{"compound": "CoPtF6", "space_group": "R-3", "system": "Ga atom occupying a Co lattice site, 1-in-4 replacement", "method": "WC", "net spin moment of the cell [μB]": 8.013, "largest spin moment on one atom [μB]": 2.654}
{"compound": "Ag2BC11F10", "space_group": "Cm", "system": "dopants far apart", "method": "DFT-LDA", "net spin moment of the cell [μB]": 0.000, "largest spin moment on one atom [μB]": 0.000}
{"compound": "NaAgMnTe2", "space_group": "P3m1", "system": "As atom occupying a Te lattice site (next to 1 Ag and 3 Mn), 1-in-12 replacement", "method": "TASK", "remark": "not the ground state; doubtful: the moment doesn't fit the electron count, so bands are partly filled on this k-mesh", "net spin moment of the cell [μB]": 29.33, "largest spin moment on one atom [μB]": 4.527}
{"compound": "Ba2Ca2As2O", "space_group": "I4/mmm", "system": "Ge substituting for As, 1 in 10", "method": "r2SCAN meta-GGA", "net spin moment of the cell [μB]": 1, "largest spin moment on one atom [μB]": 0.430}
{"compound": "CdSiN2", "space_group": "I-42d", "system": "B atom occupying a Si lattice site, 1-in-8 replacement", "method": "mBEEF", "net spin moment of the cell [μB]": 1, "largest spin moment on one atom [μB]": 0.123}
{"compound": "Rb3CoH6", "space_group": "Fm-3m", "system": "neutral missing Rb atom (12-fold site), 40 atoms/cell", "method": "r2SCAN meta-GGA", "net spin moment of the cell [μB]": 1, "largest spin moment on one atom [μB]": 0.285}
{"compound": "RbFeS2", "space_group": "C2/m", "system": "Cl substituting for S (2-fold site), 1 in 20", "method": "r2SCAN meta-GGA", "remark": "doubtful: the cell isn't fully relaxed", "net spin moment of the cell [μB]": 1, "largest spin moment on one atom [μB]": 3.429}
{"compound": "Co8Pd", "space_group": "I4/mmm", "system": "Ru atom occupying a Co lattice site (next to 10 Co and 2 Pd), 1-in-24 replacement", "method": "DFT (PBEsol)", "remark": "doubtful", "net spin moment of the cell [μB]": 39.47}
{"compound": "γ-Na2MoO4", "system": "vanadium atom occupying a Mo lattice site, 1-in-4 replacement", "method": "r2SCAN+rVV10", "net spin moment of the cell [μB]": 1, "largest spin moment on one atom [μB]": 0.239}
{"compound": "La2HfO5", "space_group": "Cmcm", "system": "neutral missing Hf atom, 48 atoms/cell", "method": "DFT (PBEsol)", "net spin moment of the cell [μB]": 4, "largest spin moment on one atom [μB]": 0.701}
{"compound": "Ga5AlN4As2", "space_group": "Cm", "system": "neutral missing As atom (next to 2 Al and 2 Ga), 36 atoms/cell", "method": "optB88-vdW", "remark": "doubtful", "net spin moment of the cell [μB]": 0.255, "largest spin moment on one atom [μB]": 0.036}
{"compound": "2H-WS2", "space_group": "P63/mmc", "system": "Rh substituting for W, 1 in 8", "method": "r2SCAN+D3(BJ)", "remark": "doubtful", "net spin moment of the cell [μB]": 3, "largest spin moment on one atom [μB]": 1.061}
{"compound": "M-YTaO4", "system": "Sr atom occupying a Ta lattice site, 1-in-4 replacement", "method": "DFT (PBEsol)", "net spin moment of the cell [μB]": 3, "largest spin moment on one atom [μB]": 0.527}
{"compound": "Zn2SiF8", "space_group": "C2/m", "system": "O atom occupying a F lattice site (2-fold site), 1-in-24 replacement", "method": "TM", "net spin moment of the cell [μB]": 1.001, "largest spin moment on one atom [μB]": 0.692}
{"compound": "PdF4", "space_group": "Fdd2", "system": "O atom occupying a F lattice site (1-fold site), 3.12% O-doped", "method": "DFT (PBEsol)", "net spin moment of the cell [μB]": 1, "largest spin moment on one atom [μB]": 0.812}
{"compound": "Cd3HgSe4", "space_group": "Pm", "system": "P atom occupying a Se lattice site (site 3 of 4), 6.25% P-doped", "method": "HSE06 hybrid DFT", "remark": "doubtful", "net spin moment of the cell [μB]": 0.250, "largest spin moment on one atom [μB]": 0.062}